Calculated properties

| Formula | Symmetry | System | Method | Result |
|---|---|---|---|---|
| Ba2CuN2 | I4/mmm | (100) surface, 6.0 Å film | PBEsol+DMFT | γ_el 5.440 mJ/(mol K²) |
| P2 Sr1 Zn2 | P-3m1, #164 | - | PBEsol | minimum optical phonon frequency ω_min at the Γ point (imaginary modes negative) 82.52 cm^-1; direction-averaged CLTE at 300 K 12.67 10⁻⁶/K; α_⊥c(300 K) 11.12 10⁻⁶/K; α_c at 300 K 15.77 10⁻⁶/K; heat-capacity-weighted average of the mode Grüneisen parameters at 300 K 1.395; isobaric heat capacity C_p at T = 300 K 117.40 J/(mol K) |
| Cu2 La1 Mg1 Zn1 | I-4m2, #119 | - | r2SCAN | convex hull distance ΔE_hull 50 meV atom⁻¹; E_coh 3.17 eV/atom; density of states at the Fermi level 0.64 per eV per atom; Sommerfeld parameter γ from the bare DOS at E_F 7.50 mJ/(mol K²); mass per unit volume 6.11 g/cm³ |
| MnCu6Ga | P-6m2 | - | r2SCAN | convex hull distance ΔE_hull 48 meV atom⁻¹; E_coh 3.72 eV/atom; density of states at the Fermi level 0.29 per eV per atom; Sommerfeld parameter γ from the bare DOS at E_F 5.52 mJ/(mol K²); mass per unit volume 8.58 g/cm³ |
| Ag1 Ga1 Mg1 Pd1 | F-43m, #216 | - | r2SCAN | convex hull distance ΔE_hull 40 meV atom⁻¹; E_coh 3.29 eV/atom; density of states at the Fermi level 0.29 per eV per atom; Sommerfeld parameter γ from the bare DOS at E_F 2.76 mJ/(mol K²); mass per unit volume 8.09 g/cm³ |
| Bi1 Nd1 Pd1 | F-43m, #216 | - | r2SCAN+rVV10 | C_v(50 K) 37.5 J/(mol K); C_v(100 K) 61.5 J/(mol K); C_v(200 K) 71.1 J/(mol K); C_v(298 K) 73.2 J/(mol K); C_v(600 K) 74.4 J/(mol K); C_v(1000 K) 74.7 J/(mol K) |
| B1 Br2 C2 La3 | Pnma, #62 | - | r2SCAN | convex hull distance ΔE_hull 0.0 meV atom⁻¹; E_coh 5.69 eV/atom; density of states at the Fermi level 0.16 per eV per atom; Sommerfeld parameter γ from the bare DOS at E_F 3.04 mJ/(mol K²); mass per unit volume 5.69 g/cm³ |
| Au1 Ba2 Cu1 P2 | P-6m2, #187 | - | r2SCAN+rVV10 | convex hull distance ΔE_hull 15 meV atom⁻¹; E_coh 4.20 eV/atom; density of states at the Fermi level 0.13 per eV per atom; Sommerfeld parameter γ from the bare DOS at E_F 1.80 mJ/(mol K²); mass per unit volume 6.80 g/cm³; SOC-corrected formation energy -0.959 eV/atom |
| Se1 Sr3 Te2 | Immm, #71 | - | r2SCAN+rVV10 | C_v(50 K) 76.2 J/(mol K); C_v(100 K) 123.0 J/(mol K); C_v(200 K) 142.2 J/(mol K); C_v(298 K) 146.4 J/(mol K); C_v(600 K) 148.8 J/(mol K); C_v(1000 K) 149.4 J/(mol K) |
| Al1 Co5 Pt1 W1 | Amm2, #38 | - | PBEsol+DMFT | γ_el 50.328 mJ/(mol K²) |
| Co5 Sc12 Te1 | Immm, #71 | - | r2SCAN | convex hull distance ΔE_hull 4 meV atom⁻¹; E_coh 4.44 eV/atom; density of states at the Fermi level 0.43 per eV per atom; Sommerfeld parameter γ from the bare DOS at E_F 18.4 mJ/(mol K²); mass per unit volume 4.54 g/cm³; SOC-corrected formation energy -0.315 eV/atom |
| Co3 Ni2 Pd1 | P2/m, #10 | - | PBEsol+DMFT | γ_el 173.16 mJ/(mol K²) |
| In2 Se1 Sn1 | I-42d, #122 | - | r2SCAN+rVV10 | vibrational contribution to the entropy at 50 K 36.4 J/(mol K); vibrational contribution to the entropy at 100 K 80.0 J/(mol K); vibrational contribution to the entropy at 200 K 139.6 J/(mol K); vibrational contribution to the entropy at 298 K 177.6 J/(mol K); vibrational contribution to the entropy at 600 K 246.0 J/(mol K); vibrational contribution to the entropy at 1000 K 296.8 J/(mol K) |
| EuOI | P4/nmm | - | r2SCAN+rVV10 | convex hull distance ΔE_hull 0.0 meV atom⁻¹; E_coh 4.77 eV/atom; density of states at the Fermi level 0.68 per eV per atom; Sommerfeld parameter γ from the bare DOS at E_F 4.83 mJ/(mol K²); mass per unit volume 6.67 g/cm³ |
| Co1 Ga6 Ni2 | P-3m1, #164 | - | r2SCAN | convex hull distance ΔE_hull 86 meV atom⁻¹; E_coh 3.69 eV/atom; density of states at the Fermi level 0.47 per eV per atom; Sommerfeld parameter γ from the bare DOS at E_F 9.90 mJ/(mol K²); mass per unit volume 7.42 g/cm³ |
| LaBiCu2O2S2 | P4mm | - | r2SCAN | C_v(50 K) 64.0 J/(mol K); C_v(100 K) 114.4 J/(mol K); C_v(200 K) 163.2 J/(mol K); C_v(298 K) 180.8 J/(mol K); C_v(600 K) 194.4 J/(mol K); C_v(1000 K) 197.6 J/(mol K) |